First-principles data

We ran DFT (LDA) on Rb2FCl in P4/mmm, #123 and found that its unit cell volume is 110.4 Å³ and its number of atoms in the cell is 4.